First-principles data

| Crystal | Symmetry | Theory | Result |
|---|---|---|---|
| tetragonal Pt₄Cu₃Sn | I4/mmm | r²SCAN | unit cell volume 232.3 Å³; number of formula units Z 2; volume per atom 14.52 Å³ |
| hexagonal Pd₂Ge | - | r²SCAN | unit cell volume 135.5 Å³; number of formula units Z 3 |
| trigonal Nb₄S₃Se₅ | P3m1 | HSE06+D3(BJ) | unit cell volume 236.7 Å³; number of atoms in the cell 12 |
| Zn4HgTe5 | R3m | MACE-MPA-0 (machine-learned potential) | unit cell volume (hexagonal axes) 935.7 Å³; number of formula units Z 3 |
| monoclinic Mo₃ZnSi₅ | C2 | r²SCAN | unit cell volume 244.3 Å³; number of formula units Z 2 |
| cubic caesium chloride | Pm3̄m | PBE+D3(BJ) | unit cell volume (2 atoms) 71.89 Å³ |
| Y2Ag2Zn | P4/mbm | r²SCAN | unit cell volume (10 atoms) 228.8 Å³ |
| orthorhombic Ti₃Ni₂B₆ | Cmmm | r²SCAN | unit cell volume 200.0 Å³; number of formula units Z 2 |
| tetragonal NbTi₃P₂ | I4mm | r²SCAN | unit cell volume (Z = 2) 178.4 Å³ |
| triclinic titanium(IV) fluoride | P1 | r2SCAN+U+rVV10 | unit cell volume (40 atoms) 561.2 Å³ |
| tetragonal Pt₄Ag | I4/m | r2SCAN+rVV10 | unit cell volume 153.9 Å³; number of atoms in the cell 10 |
| monoclinic CsRb₂Au₃Br₆ | C2/m | r²SCAN | unit cell volume 1252 Å³; number of formula units Z 2; volume per atom 52.15 Å³ |
| gallium(III) antimonide | - | LDA | unit cell volume 220.8 Å³; number of atoms in the cell 8; volume per atom 27.60 Å³ |
| orthorhombic CaNi₂Ga₂ | Fmmm | MACE-MPA-0 (machine-learned potential) | unit cell volume 342.0 Å³; number of atoms in the cell 20 |
| trigonal AcMg₂FeH₈ | P3̄m1 | r²SCAN | unit cell volume 115.3 Å³; number of atoms in the cell 12; volume per atom 9.610 Å³ |
| Fe5Ir7 | Cmmm | r²SCAN | unit cell volume (Z = 2) 321.6 Å³ |